ordered In₀.₅Ga₀.₅P (space group P3m1), biaxially strained by +0.75% in the (0001) plane; DFT (PBEsol); directionally averaged hole effective mass (harmonic mean) 0.177 mₑ; E(ε) − E(0) 1.237 meV atom⁻¹; average in-plane stress (tensile positive) 1.152 GPa
carbon disulphide (space group P4₂/mnm), pressurized to 1.5 GPa; MGGAC (remark: doubtful); directionally averaged hole effective mass (harmonic mean) 0.845 mₑ